## Ca$_2$Ga$_2$SiO$_6$(OH)$_2$ [I$\bar{4}$2m]
r2SCAN results
temperature coefficient of the band gap at 300 K: -1.50 meV/K
zero-point renormalisation (ZPR) of E$_g$: -877 meV
total bandgap shift (zero-point + thermal) at 300 K: -1122 meV
thermal shift of the energy gap on going from 0 to 300 K: -245 meV
⟨ε$_∞$⟩: 2.90

## FeAl$_3$ (iron trialuminide) [P4$_2$/mnm]
r2SCAN results
constant-volume temperature coefficient of the bandgap at 300 K: -0.23 meV/K
zero-point vibrational correction to the bandgap without lattice expansion: -66 meV
phonon-induced band gap shift at 300 K (fixed lattice, including zero-point motion): -106 meV

## Zn$_2$InPN$_4$ [Pmn2$_1$]
r2SCAN results
constant-volume temperature coefficient of the bandgap at 300 K: -0.34 meV/K
zero-point vibrational correction to the bandgap without lattice expansion: -223 meV
phonon-induced band gap shift at 300 K (fixed lattice, including zero-point motion): -280 meV